Sr2GaBiAs in P21/m
functional: r²SCAN+rVV10
plasma frequency: 2.34 eV
rms Fermi velocity: 4.14 ×10⁵ m/s
resistivity times mean free path: 38.8 ×10⁻¹⁶ Ω m²
lowest plasma frequency: 0.66 eV
highest plasma frequency: 3.66 eV
resistivity times mean free path along best axis: 16.3 ×10⁻¹⁶ Ω m²

Zr3CP in Cmcm
functional: r2SCAN
mean interband ε2 from 800 to 2500 nm: 29

Bi2TeS2 in R3m
functional: r²SCAN+rVV10
mean on site force constant (Bi): 89 N/m
mean on site force constant (Te): 91 N/m
mean on site force constant (S): 64 N/m

FeAl in P2₁/m
functional: r2SCAN
resistivity times mean free path along worst axis: 32.2 ×10⁻¹⁶ Ω m²

K₃Mg₂HgF₉ in P3̄m1
functional: r2SCAN
mean Bader basin volume (K): 18.7 Å³
mean Bader basin volume (Mg): 4.4 Å³
mean Bader basin volume (Hg): 16.9 Å³
mean Bader basin volume (F): 14.7 Å³

Ca₂Cu₄SnAs₃ in P4̄m2
functional: r2SCAN
states at the Fermi level per eV per atom of its element (Ca 3d): 0.14
states at the Fermi level per eV per atom of its element (Cu 3d): 0.15
states at the Fermi level per eV per atom of its element (Sn 5s): 0.13
states at the Fermi level per eV per atom of its element (Sn 5p): 0.43
states at the Fermi level per eV per atom of its element (As 4s): 0.033
states at the Fermi level per eV per atom of its element (As 4p): 0.39

Sc₃O in R3̄c
functional: r2SCAN
energy of formation: -1.57 eV per atom

Ir₄Co in I4/m
functional: SevenNet-l3i5 (machine-learned potential)
bulk modulus: 313 GPa